Calculated properties

Within r2SCAN+U, KUPuBr₆ [P-31c] is found to have a site moments (U) of 2.82 μB and a site moments (Pu) of 5.54 μB.
Within r2SCAN meta-GGA, FeCo₂Ga₄ [I4/mmm] is found to have a site moments (Fe) of -1.96 μB and a site moments (Co) of 1.09 μB.
Within r2SCAN meta-GGA, Na₃Zn₄F₁₂ [Im-3] is found to have a site moments (Zn) of 0.09 μB and a site moments (F) of 0.05 μB.
Within r2SCAN meta-GGA, Na₃CePu₂S₆ [C2/m] is found to have a site moments (Ce) of 1.01 μB and a site moments (Pu) of 4.73 μB.
Within r2SCAN+U, NiCoRhO₄ [P4₁22] is found to have a site moments (Ni) of -1.58 μB, a site moments (Co) of 2.53 μB and a site moments (Rh) of 0.41 μB.
Within r2SCAN+rVV10, K₃Ce₃MgS₈ [R-3m] is found to have a site moments (Ce) of 0.39 μB.
Within r2SCAN+rVV10, Ce₆US₁₂ [R-3] is found to have a site moments (Ce) of 0.83 μB and a site moments (U) of 1.29 μB.
Within r2SCAN meta-GGA, Ti₆CrCo₅ [Cmmm] is found to have a site moments (Cr) of 0.17 μB.
Na₆PuO₆ [R-3] was studied in r2SCAN+U, where its site moments (Pu) equals 2.20 μB and its site moments (O) equals -0.09 μB.
Within r2SCAN meta-GGA, Ni₁₄PdPt [Amm2] is found to have a site moments (Pd) of 0.27 μB and a site moments (Pt) of 0.31 μB.
CrMn₅Co₂ [I4/mmm] was studied in r2SCAN meta-GGA, where its site moments (Cr) equals -3.05 μB and its site moments (Co) equals 1.52 μB.
Within r2SCAN meta-GGA, TiMn₂Co₅ [I4/mmm] is found to have a site moments (Ti) of -0.63 μB and a site moments (Mn) of 3.39 μB.
Cu₂RuCl₆ [R-3] was studied in r2SCAN+rVV10, where its site moments (Cu) equals 0.21 μB, its site moments (Ru) equals 0.96 μB and its site moments (Cl) equals 0.06 μB.
Within r2SCAN+U, Li2TlCrF8 [Cmmm] is found to have a site moments (Cr) of 2.39 μB.
Within r2SCAN+U, SrLaTi₂O₆ [I-42m] is found to have a site moments (Ti) of 0.36 μB.
Sc₈GaSn₂ [C2/m] was studied in r2SCAN meta-GGA, where its site moments (Sn) equals -0.03 μB.
Within r2SCAN+U, BaUTaO6 [P-31c] is found to have a site moments (U) of 0.90 μB.
CaIrF₆ [R-3] was studied in r2SCAN meta-GGA, where its site moments (Ir) equals 0.52 μB and its site moments (F) equals 0.04 μB.
Within r2SCAN meta-GGA, Zr2CoCu [Fm-3m] is found to have a site moments (Zr) of -0.29 μB, a site moments (Co) of 1.57 μB and a site moments (Cu) of -0.08 μB.
Within r2SCAN meta-GGA, FeHC₅O₄ [C2/m] is found to have a site moments (Fe) of 3.44 μB.